## NaAg3Ti2Se6 (P31m)
r2SCAN+rVV10 results
unit cell volume (Z = 2): 547.2 Å³

## Sn₃ZnO₄ (No. 123)
GGA-PBE results
volume of the unit cell: 145.1 Å³
number of formula units Z: 1
volume per atom: 18.14 Å³

## HfLaNO₂ (No. 51)
GGA-PBE results
volume of the conventional unit cell (Z = 2): 142.6 Å³
volume per atom: 14.26 Å³

## Sr₂LiSbO (No. 123)
r²SCAN results
conventional cell volume: 116.7 Å³
number of formula units Z: 1

## Au₃NaGeTe₄ (No. 215)
GGA-PBEsol results
unit-cell volume (Z = 1): 273.8 Å³
volume per atom: 30.42 Å³

## BaCu2O4 (P4/mnc)
r2SCAN+U results
cell volume (14 atoms): 220.4 Å³

## WMoSc₂Mg₂O₈ (No. 12)
PET-OMat-S (machine-learned potential) results
remark: not the ground state; doubtful: it relaxed to a cell whose proportions differ from the given one's by over 8%
unit cell volume: 351.1 Å³
number of formula units Z: 2

## CrBaS₂ (No. 129)
SevenNet-l3i5 (machine-learned potential) results
unit cell volume (Z = 2): 197.1 Å³

## MnCo4In3 (R-3m)
r²SCAN results
remark: doubtful
volume of the conventional unit cell (hexagonal axes, 24 atoms): 343.5 Å³

## Na2CoNH2 (Immm)
r²SCAN results
cell volume (12 atoms): 146.3 Å³
volume per atom: 12.19 Å³

## SnZnAu₂STe₃ (No. 8)
r²SCAN results
unit-cell volume (Z = 2): 464.7 Å³

## AuCd-type PtMo
PET-OMAD-S (machine-learned potential) results
unit cell volume (Z = 2): 59.43 Å³

## Al₄AgCo₂Ir (No. 166)
r²SCAN results
remark: doubtful: the cells may be in different spin or electronic states, so their differences needn't come from the stated change
unit cell volume (hexagonal axes, Z = 3): 312.7 Å³
volume per atom: 13.03 Å³

## Fe₃MnB₄ (No. 15)
GGA-PBEsol results
unit cell volume: 250.0 Å³
number of formula units Z: 4
volume per atom: 7.814 Å³

## GaTa₃C (No. 63)
r²SCAN results
conventional cell volume (20 atoms): 291.6 Å³

## Ge7C (Amm2)
GGA-PBEsol results
cell volume (Z = 2): 337.8 Å³
volume per atom: 21.11 Å³

## BiAl(BO3)2 (C2)
HSEsol results
unit cell volume: 274.4 Å³
number of formula units Z: 2
volume per atom: 13.72 Å³

## CdZn₂Se₃ (No. 36)
HSE results
cell volume V: 598.9 Å³
number of atoms in the cell: 24

## W₃S₅Se (No. 156)
r2SCAN+D3(BJ) results
cell volume (9 atoms): 165.2 Å³
volume per atom: 18.36 Å³

## AlV2O6 (P21)
r2SCAN+U results
unit-cell volume (Z = 2): 172.4 Å³
volume per atom: 9.580 Å³

## PdCo₅Fe (No. 160)
EAM (force field) results
unit cell volume (hexagonal axes, Z = 3): 249.1 Å³

## Ga₂SeS (No. 160)
PBE+D3(BJ) results
unit cell volume (hexagonal axes): 278.1 Å³
number of formula units Z: 3

## alpha-SrSiO₃
r²SCAN results
unit cell volume: 894.0 Å³
number of atoms in the cell: 60

## Sn₄SSe₃ (No. 8)
rVV10 results
remark: doubtful: the k-mesh, or the interpolation on it, may be too coarse
cell volume V: 891.0 Å³
number of formula units Z: 4
volume per atom: 27.84 Å³

## Ga₃AuLa (No. 107)
AM05 results
unit cell volume (Z = 2): 200.2 Å³

## tetragonal ReSi₂
r²SCAN results
unit-cell volume (6 atoms): 78.30 Å³

## WTiS₂Se₂ (No. 164)
rVV10 results
volume of the conventional unit cell (6 atoms): 121.3 Å³

## PbCuSr (No. 194)
GGA-PBEsol results
cell volume V (Z = 2): 157.3 Å³
volume per atom: 26.22 Å³

## MoZn4Cd2 (I4/mmm)
HSE results
conventional cell volume: 253.9 Å³
number of formula units Z: 2

## Ta₃LaO₉ (No. 11)
r²SCAN results
unit cell volume: 342.2 Å³
number of formula units Z: 2

## Cr₂CdTe₄ (No. 227)
r²SCAN results
unit-cell volume: 1590 Å³
number of formula units Z: 8
volume per atom: 28.39 Å³

## Hf₃Ge₂As₄ (No. 62)
r2SCAN+rVV10 results
unit cell volume: 661.7 Å³
number of atoms in the cell: 36